Simulation summary

Crystal, Space group, System, Functional, Remark, Result
hafnium tin sulfide (HfSnS₃), "Pnma, no. 62", "Al_Hf center, defect formation energy minimized over growth conditions", r2SCAN+rVV10 with HSE06 band edges, -, formation energy in the +1 charge state with the Fermi level at the valence band maximum 1.47 eV; formation energy in the 0 charge state with the Fermi level at the valence band maximum 1.20 eV; formation energy in the -1 charge state with the Fermi level at the valence band maximum 1.22 eV
tetragonal perovskite barium titanate, -, "V_Ti center, defect formation energy minimized over growth conditions", r2SCAN with HSE06 band edges, "By its imaginary polar vibration the perfect crystal would distort at 0 K, and these numbers are for the undistorted form", formation energy in the +4 charge state with the Fermi level at the valence band maximum 1.53 eV; formation energy in the +3 charge state with the Fermi level at the valence band maximum 2.35 eV; formation energy in the +1 charge state with the Fermi level at the valence band maximum 3.65 eV; formation energy in the 0 charge state with the Fermi level at the valence band maximum 4.67 eV; formation energy in the -1 charge state with the Fermi level at the valence band maximum 5.78 eV; formation energy in the -4 charge state with the Fermi level at the valence band maximum 8.33 eV
Ba2In2O5, Ima2, "F on O's site, site 8c at 0.01 0.75 0.25, in the growth that favours it most", r2SCAN with HSE06 band edges, further charges may be stable, formation energy in the +1 charge state with the Fermi level at the valence band maximum -1.25 eV; formation energy in the 0 charge state with the Fermi level at the valence band maximum 0.92 eV
Bi₂TeO₆, "P2₁/c, no. 14", "V_O center, Wyckoff 4e, x = 0.14, y = 0.09, z = 0.22, equilibrated with the competing phases the compound would decompose into", r2SCAN with HSE06 band edges, further charges may be stable, formation energy in the +2 charge state with the Fermi level at the valence band maximum -1.77 eV; formation energy in the +1 charge state with the Fermi level at the valence band maximum 0.56 eV; formation energy in the 0 charge state with the Fermi level at the valence band maximum 2.60 eV
SbAs₃Se₆, "P2₁/m, no. 11", "Te_Sb center, defect formation energy minimized over growth conditions", r2SCAN+rVV10 with HSE06 band edges, -, formation energy in the +1 charge state with the Fermi level at the valence band maximum -0.10 eV; formation energy in the 0 charge state with the Fermi level at the valence band maximum 0.57 eV; formation energy in the -1 charge state with the Fermi level at the valence band maximum 0.74 eV
Sr2YAg5S6, C2/m, "Ag on Sr's site, in the growth that favours it most", r2SCAN with HSE06 band edges, further charges may be stable, formation energy in the -1 charge state with the Fermi level at the valence band maximum 1.48 eV; formation energy in the -3 charge state with the Fermi level at the valence band maximum 6.39 eV
La6WO12, R-3, "La vacancy, in the growth that favours it most", r2SCAN with HSE06 band edges, -, formation energy in the +3 charge state with the Fermi level at the valence band maximum 1.35 eV; formation energy in the +2 charge state with the Fermi level at the valence band maximum 2.12 eV; formation energy in the +1 charge state with the Fermi level at the valence band maximum 3.53 eV; formation energy in the -2 charge state with the Fermi level at the valence band maximum 7.41 eV; formation energy in the -3 charge state with the Fermi level at the valence band maximum 9.45 eV
BaAl₂Sb₂O₇, "R32, no. 155", "Hᵢ center, defect formation energy minimized over growth conditions", r2SCAN with HSE06 band edges, further charges may be stable, formation energy in the +1 charge state with the Fermi level at the valence band maximum -1.39 eV; formation energy in the 0 charge state with the Fermi level at the valence band maximum 1.82 eV; formation energy in the -1 charge state with the Fermi level at the valence band maximum 4.88 eV
wurtz-stannite Cu₂HgSiS₄, -, "F_S center, 4b site (0.22, 0.84, 0.14), under growth conditions most favorable to the defect", r2SCAN with HSE06 band edges, -, formation energy in the +1 charge state with the Fermi level at the valence band maximum 0.37 eV; formation energy in the -1 charge state with the Fermi level at the valence band maximum 3.20 eV
Na3AsS3, P213, "Se on As's site, in the growth that favours it most", r2SCAN with HSE06 band edges, further charges may be stable, formation energy in the +1 charge state with the Fermi level at the valence band maximum -0.60 eV; formation energy in the 0 charge state with the Fermi level at the valence band maximum 0.76 eV; formation energy in the -1 charge state with the Fermi level at the valence band maximum 2.60 eV
zincblende aluminum phosphide, -, "V_Al center, defect formation energy minimized over growth conditions", r2SCAN with HSE06 band edges, further charges may be stable, formation energy in the +3 charge state with the Fermi level at the valence band maximum 1.13 eV; formation energy in the +2 charge state with the Fermi level at the valence band maximum 1.94 eV; formation energy in the +1 charge state with the Fermi level at the valence band maximum 2.63 eV; formation energy in the 0 charge state with the Fermi level at the valence band maximum 3.92 eV; formation energy in the -1 charge state with the Fermi level at the valence band maximum 4.97 eV; formation energy in the -2 charge state with the Fermi level at the valence band maximum 6.45 eV
tantalum palladium sulfide (Ta₂PdS₆), "C2/m, no. 12", "Ta_Pd center, defect formation energy minimized over growth conditions", r2SCAN+rVV10 with HSE06 band edges, further charges may be stable, formation energy in the +1 charge state with the Fermi level at the valence band maximum 2.00 eV; formation energy in the 0 charge state with the Fermi level at the valence band maximum 2.29 eV
copper mercury oxide (Cu₂HgO₄), "I4₁/a, no. 88", "Hg_Cu center, in equilibrium with the host's decomposition products", r2SCAN with HSE06 band edges, -, formation energy in the +1 charge state with the Fermi level at the valence band maximum 0.45 eV; formation energy in the 0 charge state with the Fermi level at the valence band maximum 1.60 eV; formation energy in the -1 charge state with the Fermi level at the valence band maximum 3.79 eV
terbium rhodium iodide (Tb₇RhI₁₂), "R3̄, no. 148", "V_I center, Wyckoff position 18f (0.02, 0.59, 0.16), at the chemical potential limit most favorable to the defect", r2SCAN+rVV10 with HSE06 band edges, further charges may be stable, formation energy in the +1 charge state with the Fermi level at the valence band maximum 1.14 eV
wurtzite InP, P63mc, "Zr on In's site, in the growth that favours it most", r2SCAN+rVV10 with HSE06 band edges, further charges may be stable, formation energy in the +1 charge state with the Fermi level at the valence band maximum 1.07 eV; formation energy in the 0 charge state with the Fermi level at the valence band maximum 2.43 eV; formation energy in the -1 charge state with the Fermi level at the valence band maximum 4.36 eV
AgZnAsO₄, "I4̄, no. 82", "Si_As center, in equilibrium with the host's decomposition products", r2SCAN with HSE06 band edges, further charges may be stable, formation energy in the 0 charge state with the Fermi level at the valence band maximum 1.61 eV; formation energy in the -1 charge state with the Fermi level at the valence band maximum 3.04 eV
dysprosium zinc sulfide (Dy₂ZnS₄), "Pnma, no. 62", "N_S center, Wyckoff position 4c at (0.41, 0.25, 0.27), growth conditions giving the defect its lowest formation energy", r2SCAN with HSE06 band edges, -, formation energy in the +2 charge state with the Fermi level at the valence band maximum 1.73 eV; formation energy in the -1 charge state with the Fermi level at the valence band maximum 2.70 eV
wurtzite AlAs, P63mc, "Se on As's site, in the growth that favours it most", r2SCAN with HSE06 band edges, further charges may be stable, formation energy in the +1 charge state with the Fermi level at the valence band maximum -0.86 eV; formation energy in the -1 charge state with the Fermi level at the valence band maximum 3.68 eV
Cu₂HgSnSeS₃, "Cm, no. 8", "S_Se center, defect formation energy minimized over growth conditions", r2SCAN with HSE06 band edges, "Its formation energy is below zero at every Fermi level, so either the crystal takes up this defect in bulk, or a competing phase that would limit it isn't listed", formation energy in the 0 charge state with the Fermi level at the valence band maximum -0.13 eV
BaAl₂(P₂O₇)₂, "P1̄, no. 2", "V_Ba center, defect formation energy minimized over growth conditions", r2SCAN with HSE06 band edges, -, formation energy in the +2 charge state with the Fermi level at the valence band maximum 4.10 eV; formation energy in the 0 charge state with the Fermi level at the valence band maximum 3.79 eV; formation energy in the -1 charge state with the Fermi level at the valence band maximum 4.05 eV; formation energy in the -2 charge state with the Fermi level at the valence band maximum 6.38 eV
BaO₂ (barium peroxide), "C2/c, no. 15", "N_O center, in equilibrium with the host's decomposition products", r2SCAN with HSE06 band edges, -, formation energy in the 0 charge state with the Fermi level at the valence band maximum 2.11 eV; formation energy in the -1 charge state with the Fermi level at the valence band maximum 4.97 eV
BaSi₇P₁₀, "P1, no. 1", "Siᵢ center, defect formation energy minimized over growth conditions", r2SCAN with HSE06 band edges, further charges may be stable, formation energy in the +3 charge state with the Fermi level at the valence band maximum -0.14 eV; formation energy in the +2 charge state with the Fermi level at the valence band maximum -0.35 eV; formation energy in the +1 charge state with the Fermi level at the valence band maximum 0.92 eV; formation energy in the 0 charge state with the Fermi level at the valence band maximum 2.27 eV
titanium tin oxide (Ti₂SnO₆), "P3̄1m, no. 162", "Fe_Sn center, defect formation energy minimized over growth conditions", r2SCAN with HSE06 band edges, further charges may be stable, formation energy in the +2 charge state with the Fermi level at the valence band maximum 0.24 eV; formation energy in the 0 charge state with the Fermi level at the valence band maximum 2.09 eV; formation energy in the -1 charge state with the Fermi level at the valence band maximum 2.84 eV
strontium zinc antimonide (SrZn₂Sb₂), "P3̄m1, no. 164", "V_Sr center, defect formation energy minimized over growth conditions", r2SCAN+rVV10 with HSE06 band edges, -, formation energy in the 0 charge state with the Fermi level at the valence band maximum 0.79 eV; formation energy in the -1 charge state with the Fermi level at the valence band maximum 0.80 eV; formation energy in the -2 charge state with the Fermi level at the valence band maximum 0.85 eV